Computed values

Compound & Symmetry & Case & Theory & Remark & Result \\
\hline
tetragonal CaCu$_{2}$O$_{4}$ & I4$_{1}$/a, no. 88 & conduction electrons & r²SCAN + spin-orbit coupling & The undoped crystal's own electrons and holes change the coefficient by 10 μV/K or more up to 10¹⁹ per cm³ at 900 K, and the second set's often at heavier doping and lower temperature too. Those values hang on the gap, and on giving electrons and holes the same relaxation time. r2SCAN usually makes a gap too narrow & Seebeck coefficient at 600 K (doping 1e+18 per cm³) -703 μV/K; Seebeck coefficient at 600 K (doping 1e+19 per cm³) -511 μV/K; Seebeck coefficient at 600 K (doping 1e+20 per cm³) -314 μV/K; Seebeck coefficient at 600 K (doping 1e+21 per cm³) -130 μV/K \\
hexagonal MoTe$_{2}$ & P-6m2, no. 187 & p-type carriers & r²SCAN + spin-orbit coupling & The undoped crystal's own electrons and holes change the coefficient by 10 μV/K or more up to 10¹⁹ per cm³ at 900 K, and the second set's often at heavier doping and lower temperature too. Those values hang on the gap, and on giving electrons and holes the same relaxation time. r2SCAN usually makes a gap too narrow. HSE06 gives these bands a gap of 1.17 eV & Seebeck coefficient at 600 K (doping 1e+18 per cm³) 679 μV/K; Seebeck coefficient at 600 K (doping 1e+19 per cm³) 484 μV/K; Seebeck coefficient at 600 K (doping 1e+20 per cm³) 289 μV/K; Seebeck coefficient at 600 K (doping 1e+21 per cm³) 121 μV/K \\
MgAgAs-type HoAuSn & - & p-type carriers & r²SCAN + spin-orbit coupling & The undoped crystal's own electrons and holes change the coefficient by 10 μV/K or more up to 10²⁰ per cm³ at 300 K, up to 10²⁰ at 600 K and up to 10²⁰ at 900 K, and the second set's often at heavier doping and lower temperature too. Those values, of which some even have their sign reversed, hang on the overlap, and on giving electrons and holes the same relaxation time. r2SCAN can close a real gap. In the DFT code and without spin-orbit coupling, HSE06 gives these bands a gap of 0.21 eV & Seebeck coefficient at 600 K (doping 1e+18 per cm³) -40 μV/K; Seebeck coefficient at 600 K (doping 1e+19 per cm³) -32 μV/K; Seebeck coefficient at 600 K (doping 1e+20 per cm³) 45 μV/K; Seebeck coefficient at 600 K (doping 1e+21 per cm³) 47 μV/K \\
chondrodite (Mg$_{5}$Si$_{2}$O$_{8}$F$_{2}$) & - & p-type carriers & r²SCAN + spin-orbit coupling & - & Seebeck coefficient at 600 K (doping 1e+18 per cm³) 763 μV/K; Seebeck coefficient at 600 K (doping 1e+19 per cm³) 564 μV/K; Seebeck coefficient at 600 K (doping 1e+20 per cm³) 366 μV/K; Seebeck coefficient at 600 K (doping 1e+21 per cm³) 168 μV/K \\
orthorhombic BaSrZnAs$_{2}$ & Cmc2$_{1}$, no. 36 & p-type carriers & r²SCAN + spin-orbit coupling & The undoped crystal's own electrons and holes change the coefficient by 10 μV/K or more up to 10¹⁸ per cm³ at 900 K, and the second set's often at heavier doping and lower temperature too. Those values hang on the gap, and on giving electrons and holes the same relaxation time. r2SCAN usually makes a gap too narrow. HSE06 gives these bands a gap of 1.08 eV & Seebeck coefficient at 600 K (doping 1e+18 per cm³) 532 μV/K; Seebeck coefficient at 600 K (doping 1e+19 per cm³) 338 μV/K; Seebeck coefficient at 600 K (doping 1e+20 per cm³) 175 μV/K; Seebeck coefficient at 600 K (doping 1e+21 per cm³) 69 μV/K \\
orthorhombic HfP$_{2}$S$_{6}$ & Fdd2, no. 43 & p-type carriers & HSE06 + spin-orbit coupling & - & Seebeck coefficient at 600 K (doping 1e+18 per cm³) 729 μV/K; Seebeck coefficient at 600 K (doping 1e+19 per cm³) 530 μV/K; Seebeck coefficient at 600 K (doping 1e+20 per cm³) 332 μV/K; Seebeck coefficient at 600 K (doping 1e+21 per cm³) 132 μV/K \\
celestine (SrSO4) & Pnma & electrons & r²SCAN + spin-orbit coupling & - & Seebeck coefficient at 600 K (doping 1e+18 per cm³) -492 μV/K; Seebeck coefficient at 600 K (doping 1e+19 per cm³) -296 μV/K; Seebeck coefficient at 600 K (doping 1e+20 per cm³) -122 μV/K \\
K2S & Fm-3m & holes & HSE06 + spin-orbit coupling & The holes are so heavy that they may hop rather than move in bands, which the calculation assumes & Seebeck coefficient at 600 K (doping 1e+18 per cm³) 947 μV/K; Seebeck coefficient at 600 K (doping 1e+19 per cm³) 749 μV/K; Seebeck coefficient at 600 K (doping 1e+20 per cm³) 550 μV/K; Seebeck coefficient at 600 K (doping 1e+21 per cm³) 352 μV/K \\
monoclinic Ba$_{4}$Bi$_{2}$O & P2$_{1}$/m, no. 11 & conduction electrons & HSE06 + spin-orbit coupling & - & Seebeck coefficient at 600 K (doping 1e+18 per cm³) -384 μV/K; Seebeck coefficient at 600 K (doping 1e+19 per cm³) -210 μV/K; Seebeck coefficient at 600 K (doping 1e+20 per cm³) -110 μV/K; Seebeck coefficient at 600 K (doping 1e+21 per cm³) -34 μV/K \\
Cu2CdSiSe4 & I-42m & holes & HSE06 + spin-orbit coupling & - & Seebeck coefficient at 600 K (doping 1e+18 per cm³) 641 μV/K; Seebeck coefficient at 600 K (doping 1e+19 per cm³) 444 μV/K; Seebeck coefficient at 600 K (doping 1e+20 per cm³) 257 μV/K; Seebeck coefficient at 600 K (doping 1e+21 per cm³) 121 μV/K \\
3R-MoSe2 & R3m & holes & r²SCAN + spin-orbit coupling & The undoped crystal's own electrons and holes change the coefficient by 10 μV/K or more up to 10¹⁸ per cm³ at 900 K, and the second set's often at heavier doping and lower temperature too. Those values hang on the gap, and on giving electrons and holes the same relaxation time. r2SCAN usually makes a gap too narrow. HSE06 gives these bands a gap of 1.37 eV & Seebeck coefficient at 600 K (doping 1e+18 per cm³) 576 μV/K; Seebeck coefficient at 600 K (doping 1e+19 per cm³) 380 μV/K; Seebeck coefficient at 600 K (doping 1e+20 per cm³) 193 μV/K; Seebeck coefficient at 600 K (doping 1e+21 per cm³) 82 μV/K \\
BaAl2O4 & P6322 & electrons & HSE06 + spin-orbit coupling & - & Seebeck coefficient at 600 K (doping 1e+18 per cm³) -480 μV/K; Seebeck coefficient at 600 K (doping 1e+19 per cm³) -285 μV/K; Seebeck coefficient at 600 K (doping 1e+20 per cm³) -116 μV/K \\
monoclinic Tl$_{2}$CS$_{3}$ & C2/c, no. 15 & p-type carriers & r²SCAN + spin-orbit coupling & - & Seebeck coefficient at 600 K (doping 1e+18 per cm³) 769 μV/K; Seebeck coefficient at 600 K (doping 1e+19 per cm³) 571 μV/K; Seebeck coefficient at 600 K (doping 1e+20 per cm³) 374 μV/K; Seebeck coefficient at 600 K (doping 1e+21 per cm³) 183 μV/K \\
As2SeS2 & R-3m & electrons & r²SCAN + spin-orbit coupling & The undoped crystal's own electrons and holes change the coefficient by 10 μV/K or more up to 10¹⁹ per cm³ at 900 K, and the second set's often at heavier doping and lower temperature too. Those values hang on the gap, and on giving electrons and holes the same relaxation time. r2SCAN usually makes a gap too narrow. HSE06 gives these bands a gap of 1.16 eV & Seebeck coefficient at 600 K (doping 1e+18 per cm³) -576 μV/K; Seebeck coefficient at 600 K (doping 1e+19 per cm³) -382 μV/K; Seebeck coefficient at 600 K (doping 1e+20 per cm³) -203 μV/K; Seebeck coefficient at 600 K (doping 1e+21 per cm³) -121 μV/K \\
orthorhombic BaTeS$_{3}$ & Pnma, no. 62 & conduction electrons & r²SCAN + spin-orbit coupling & - & Seebeck coefficient at 600 K (doping 1e+18 per cm³) -666 μV/K; Seebeck coefficient at 600 K (doping 1e+19 per cm³) -468 μV/K; Seebeck coefficient at 600 K (doping 1e+20 per cm³) -271 μV/K; Seebeck coefficient at 600 K (doping 1e+21 per cm³) -93 μV/K \\
SbAsO4 & P21/m & holes & HSE06 + spin-orbit coupling & - & Seebeck coefficient at 600 K (doping 1e+18 per cm³) 728 μV/K; Seebeck coefficient at 600 K (doping 1e+19 per cm³) 529 μV/K; Seebeck coefficient at 600 K (doping 1e+20 per cm³) 333 μV/K; Seebeck coefficient at 600 K (doping 1e+21 per cm³) 149 μV/K \\
MgAl2S4 & R-3m & holes & HSE06 + spin-orbit coupling & - & Seebeck coefficient at 600 K (doping 1e+18 per cm³) 720 μV/K; Seebeck coefficient at 600 K (doping 1e+19 per cm³) 522 μV/K; Seebeck coefficient at 600 K (doping 1e+20 per cm³) 325 μV/K; Seebeck coefficient at 600 K (doping 1e+21 per cm³) 131 μV/K \\
orthorhombic SrPd & Cmcm, no. 63 & conduction electrons & r²SCAN + spin-orbit coupling & The undoped crystal's own electrons and holes change the coefficient by 10 μV/K or more up to 10²⁰ per cm³ at 300 K, up to 10²¹ at 600 K and up to 10²¹ at 900 K, and the second set's often at heavier doping and lower temperature too. Those values hang on the overlap, and on giving electrons and holes the same relaxation time & Seebeck coefficient at 600 K (doping 1e+18 per cm³) -14 μV/K; Seebeck coefficient at 600 K (doping 1e+19 per cm³) -15 μV/K; Seebeck coefficient at 600 K (doping 1e+20 per cm³) -21 μV/K; Seebeck coefficient at 600 K (doping 1e+21 per cm³) -46 μV/K \\
orthorhombic Cu$_{3}$NbSe$_{2}$S$_{2}$ & Cmm2, no. 35 & conduction electrons & r²SCAN + spin-orbit coupling & - & Seebeck coefficient at 600 K (doping 1e+18 per cm³) -701 μV/K; Seebeck coefficient at 600 K (doping 1e+19 per cm³) -503 μV/K; Seebeck coefficient at 600 K (doping 1e+20 per cm³) -306 μV/K; Seebeck coefficient at 600 K (doping 1e+21 per cm³) -125 μV/K \\
stannite Cu$_{2}$BeSnS$_{4}$ & - & conduction electrons & HSE06 + spin-orbit coupling & - & Seebeck coefficient at 600 K (doping 1e+18 per cm³) -466 μV/K; Seebeck coefficient at 600 K (doping 1e+19 per cm³) -281 μV/K; Seebeck coefficient at 600 K (doping 1e+20 per cm³) -158 μV/K; Seebeck coefficient at 600 K (doping 1e+21 per cm³) -57 μV/K \\
Y7ScO12 & C2/c & electrons & r²SCAN + spin-orbit coupling & - & Seebeck coefficient at 600 K (doping 1e+18 per cm³) -527 μV/K; Seebeck coefficient at 600 K (doping 1e+19 per cm³) -331 μV/K; Seebeck coefficient at 600 K (doping 1e+20 per cm³) -151 μV/K; Seebeck coefficient at 600 K (doping 1e+21 per cm³) -34 μV/K \\
Si(CN2)2 & Pn-3m & electrons & r²SCAN + spin-orbit coupling & - & Seebeck coefficient at 600 K (doping 1e+18 per cm³) -774 μV/K; Seebeck coefficient at 600 K (doping 1e+19 per cm³) -576 μV/K; Seebeck coefficient at 600 K (doping 1e+20 per cm³) -378 μV/K; Seebeck coefficient at 600 K (doping 1e+21 per cm³) -181 μV/K \\
Sn4GeTe5 & I4 & electrons & r²SCAN + spin-orbit coupling & The undoped crystal's own electrons and holes change the coefficient by 10 μV/K or more up to 10¹⁹ per cm³ at 600 K and up to 10²⁰ at 900 K, and the second set's often at heavier doping and lower temperature too. Those values, of which some even have their sign reversed, hang on the gap, and on giving electrons and holes the same relaxation time. r2SCAN usually makes a gap too narrow. HSE06 gives these bands a gap of 0.35 eV & Seebeck coefficient at 600 K (doping 1e+18 per cm³) 8 μV/K; Seebeck coefficient at 600 K (doping 1e+19 per cm³) -267 μV/K; Seebeck coefficient at 600 K (doping 1e+20 per cm³) -189 μV/K; Seebeck coefficient at 600 K (doping 1e+21 per cm³) -108 μV/K \\
monoclinic MgGe$_{2}$O$_{5}$ & C2/c, no. 15 & p-type carriers & r²SCAN + spin-orbit coupling & - & Seebeck coefficient at 600 K (doping 1e+18 per cm³) 789 μV/K; Seebeck coefficient at 600 K (doping 1e+19 per cm³) 590 μV/K; Seebeck coefficient at 600 K (doping 1e+20 per cm³) 393 μV/K; Seebeck coefficient at 600 K (doping 1e+21 per cm³) 202 μV/K \\
tetragonal CuHg$_{2}$GaTe$_{4}$ & I-42m, no. 121 & conduction electrons & r²SCAN + spin-orbit coupling & The undoped crystal's own electrons and holes change the coefficient by 10 μV/K or more up to 10¹⁸ per cm³ at 300 K, up to 10¹⁸ at 600 K and up to 10¹⁹ at 900 K, and the second set's often at heavier doping and lower temperature too. Those values hang on the gap, and on giving electrons and holes the same relaxation time. r2SCAN usually makes a gap too narrow & Seebeck coefficient at 600 K (doping 1e+18 per cm³) -81 μV/K; Seebeck coefficient at 600 K (doping 1e+19 per cm³) -81 μV/K \\
Ba2Cu3P4 & Ibam & holes & HSE06 + spin-orbit coupling & - & Seebeck coefficient at 600 K (doping 1e+18 per cm³) -3 μV/K; Seebeck coefficient at 600 K (doping 1e+19 per cm³) -3 μV/K; Seebeck coefficient at 600 K (doping 1e+20 per cm³) -4 μV/K; Seebeck coefficient at 600 K (doping 1e+21 per cm³) -12 μV/K \\
rhombohedral MgZrO$_{3}$ & R-3, no. 148 & conduction electrons & HSE06 + spin-orbit coupling & - & Seebeck coefficient at 600 K (doping 1e+18 per cm³) -828 μV/K; Seebeck coefficient at 600 K (doping 1e+19 per cm³) -630 μV/K; Seebeck coefficient at 600 K (doping 1e+20 per cm³) -431 μV/K; Seebeck coefficient at 600 K (doping 1e+21 per cm³) -230 μV/K \\
triclinic In$_{2}$O(AsO$_{4}$) & P-1, no. 2 & p-type carriers & HSE06 + spin-orbit coupling & - & Seebeck coefficient at 600 K (doping 1e+18 per cm³) 756 μV/K; Seebeck coefficient at 600 K (doping 1e+19 per cm³) 558 μV/K; Seebeck coefficient at 600 K (doping 1e+20 per cm³) 360 μV/K; Seebeck coefficient at 600 K (doping 1e+21 per cm³) 168 μV/K \\
tetragonal Ta$_{2}$CrB$_{2}$ & P4/mbm, no. 127 & p-type carriers & r²SCAN + spin-orbit coupling & The undoped crystal's own electrons and holes change the coefficient by 10 μV/K or more up to 10²¹ per cm³ at 300 K, up to 10²¹ at 600 K and up to 10²¹ at 900 K, and the second set's often at heavier doping and lower temperature too. Those values hang on the overlap, and on giving electrons and holes the same relaxation time. r2SCAN can close a real gap & Seebeck coefficient at 600 K (doping 1e+18 per cm³) 5 μV/K; Seebeck coefficient at 600 K (doping 1e+19 per cm³) 5 μV/K; Seebeck coefficient at 600 K (doping 1e+20 per cm³) 7 μV/K; Seebeck coefficient at 600 K (doping 1e+21 per cm³) 20 μV/K \\
orthorhombic Li$_{2}$GeO$_{3}$ & Cmc2$_{1}$, no. 36 & conduction electrons & r²SCAN + spin-orbit coupling & - & Seebeck coefficient at 600 K (doping 1e+18 per cm³) -504 μV/K; Seebeck coefficient at 600 K (doping 1e+19 per cm³) -308 μV/K; Seebeck coefficient at 600 K (doping 1e+20 per cm³) -132 μV/K \\
MgCd4S5 & R3m & holes & r²SCAN + spin-orbit coupling & - & Seebeck coefficient at 600 K (doping 1e+18 per cm³) 653 μV/K; Seebeck coefficient at 600 K (doping 1e+19 per cm³) 455 μV/K; Seebeck coefficient at 600 K (doping 1e+20 per cm³) 261 μV/K; Seebeck coefficient at 600 K (doping 1e+21 per cm³) 113 μV/K \\
monoclinic Mg$_{3}$Hf$_{2}$TiN$_{6}$ & C2/m, no. 12 & p-type carriers & r²SCAN + spin-orbit coupling & The undoped crystal's own electrons and holes change the coefficient by 10 μV/K or more up to 10¹⁸ per cm³ at 900 K, and the second set's often at heavier doping and lower temperature too. Those values hang on the gap, and on giving electrons and holes the same relaxation time. r2SCAN usually makes a gap too narrow. HSE06 gives these bands a gap of 1.73 eV & Seebeck coefficient at 600 K (doping 1e+18 per cm³) 652 μV/K; Seebeck coefficient at 600 K (doping 1e+19 per cm³) 456 μV/K; Seebeck coefficient at 600 K (doping 1e+20 per cm³) 273 μV/K; Seebeck coefficient at 600 K (doping 1e+21 per cm³) 129 μV/K \\